First-principles data

With DFT-PBE, we obtain for Y2C electride [R-3m] a volume of the conventional unit cell (hexagonal axes, Z = 3) of 206.2 Å³.
With LAK, we obtain for Mg3ZnTi2Si2O12 [P1, triclinic] a volume of the conventional unit cell (20 atoms) of 223.2 Å³.